Calculated properties

Within DFT (r2SCAN), cubic TiNb<sub>2</sub>Mo (space group Fm-3m, No. 225) is found to have an energy above hull of 51 meV/atom, a cohesive energy of 5.82 eV/atom, a states at Fermi level of 1.05 per eV per atom, an unenhanced Sommerfeld coefficient of 9.88 mJ/(mol K²) and a density of 8.03 g/cm³.
Within DFT (r2SCAN), Ge3Si2O(PO4)6 (space group P-31c) is found to have an isochoric heat capacity (50 K) of 61 J/(mol K), an isochoric heat capacity (100 K) of 187 J/(mol K), an isochoric heat capacity (200 K) of 403 J/(mol K), an isochoric heat capacity (298 K) of 544 J/(mol K), an isochoric heat capacity (600 K) of 752 J/(mol K) and an isochoric heat capacity (1000 K) of 839 J/(mol K).
Within r2SCAN+rVV10, non-crystalline Al<sub>0.38</sub>La<sub>0.31</sub>Hf<sub>0.24</sub>Zr<sub>0.07</sub>O<sub>1.655</sub> (remark: a learned potential made the glass) is found to have a vibrational entropy at 300 K of 2.35 k_B per atom and a zero-point energy of 70.6 meV/atom.
Within DFT (r2SCAN), orthorhombic Y<sub>6</sub>Fe<sub>2</sub>Ga (space group Immm, No. 71) is found to have an energy above hull of 67 meV/atom, a cohesive energy of 4.22 eV/atom, a states at Fermi level of 0.70 per eV per atom, an unenhanced Sommerfeld coefficient of 14.76 mJ/(mol K²) and a density of 5.17 g/cm³.
Within DFT (r2SCAN), cubic RbMg<sub>4</sub>Mn<sub>6</sub>O<sub>15</sub> (space group Im-3m, No. 229) is found to have an energy above hull of 0.0 meV/atom, a cohesive energy of 5.07 eV/atom, a states at Fermi level of 0.05 per eV per atom, an unenhanced Sommerfeld coefficient of 3.1 mJ/(mol K²) and a density of 4.42 g/cm³.
Sm(SeO3)Cl (space group Pnma) was studied in DFT (r2SCAN), where its isochoric heat capacity (50 K) equals 37.2 J/(mol K), its isochoric heat capacity (100 K) equals 71.4 J/(mol K), its isochoric heat capacity (200 K) equals 105.0 J/(mol K), its isochoric heat capacity (298 K) equals 121.2 J/(mol K), its isochoric heat capacity (600 K) equals 140.4 J/(mol K) and its isochoric heat capacity (1000 K) equals 145.8 J/(mol K).
Within DFT (r2SCAN), tetragonal Ni<sub>6</sub>ZnAl (space group P4/mmm, No. 123) is found to have an energy above hull of 11 meV/atom, a cohesive energy of 4.39 eV/atom, a states at Fermi level of 0.57 per eV per atom, an unenhanced Sommerfeld coefficient of 10.80 mJ/(mol K²) and a density of 8.39 g/cm³.
non-crystalline Ti<sub>0.62</sub>Nb<sub>0.23</sub>Sc<sub>0.1</sub>Zr<sub>0.05</sub>O<sub>2.065</sub> was studied in r2SCAN+rVV10 (remark: a learned potential made the glass), where its vibrational entropy at 300 K equals 2.13 k_B per atom and its zero-point energy equals 73.3 meV/atom.
Within DFT (r2SCAN), hexagonal Nb<sub>6</sub>FeAl<sub>2</sub> (space group P-62m, No. 189) is found to have an energy above hull of 104 meV/atom, a cohesive energy of 5.74 eV/atom, a states at Fermi level of 0.60 per eV per atom, an unenhanced Sommerfeld coefficient of 12.69 mJ/(mol K²) and a density of 7.28 g/cm³.
tetragonal IrAg (space group P4/nmm, No. 129) was studied in PET-MAD, harmonic, on a structure that the potential relaxed and DFT didn't, where its ratio of the lowest phonon gap's upper edge to its lower (1 if there is no gap) by a learned potential equals 1, its zero-point energy by a learned potential equals 21.4 meV per atom and its vibrational entropy at 298 K by a learned potential equals 83.8 J/(mol K).
Within DFT (r2SCAN), a-Ta<sub>0.68</sub>B<sub>0.32</sub> (remark: a learned potential made the glass) is found to have a states at Fermi level of 0.52 per eV per atom and a bare Sommerfeld coefficient of 1.4 ×10⁻⁴ k_B/K per atom.
Within DFT (r2SCAN), monoclinic Ru<sub>5</sub>Ir<sub>7</sub> (space group Cm, No. 8) is found to have an energy above hull of 22 meV/atom, a cohesive energy of 6.81 eV/atom, a states at Fermi level of 0.93 per eV per atom, an unenhanced Sommerfeld coefficient of 26.3 mJ/(mol K²), a density of 18.41 g/cm³ and a formation energy with spin-orbit coupling of -0.033 eV/atom.
Within DFT (r2SCAN), bertrandite Be<sub>4</sub>Si<sub>2</sub>O<sub>7</sub>(OH)<sub>2</sub> is found to have an isochoric heat capacity (50 K) of 12 J/(mol K), an isochoric heat capacity (100 K) of 54 J/(mol K), an isochoric heat capacity (200 K) of 148 J/(mol K), an isochoric heat capacity (298 K) of 223 J/(mol K), an isochoric heat capacity (600 K) of 337 J/(mol K) and an isochoric heat capacity (1000 K) of 381 J/(mol K).
Within DFT (r2SCAN), monoclinic Na<sub>2</sub>Pr<sub>4</sub>O<sub>2</sub>Cl<sub>9</sub> (space group P2<sub>1</sub>/m, No. 11) is found to have an isochoric heat capacity (50 K) of 136 J/(mol K), an isochoric heat capacity (100 K) of 272 J/(mol K), an isochoric heat capacity (200 K) of 366 J/(mol K), an isochoric heat capacity (298 K) of 394 J/(mol K), an isochoric heat capacity (600 K) of 416 J/(mol K) and an isochoric heat capacity (1000 K) of 422 J/(mol K).
Within PBEsol+DMFT, orthorhombic RuSi (space group Pnma, No. 62) is found to have an electronic heat capacity coefficient γ of 3.836 mJ/(mol K²).
Within PBEsol+DMFT, the (110) surface of BaVS3 (space group Cmc21) (5.7 Å film) is found to have an electronic heat capacity coefficient γ of 38.615 mJ/(mol K²).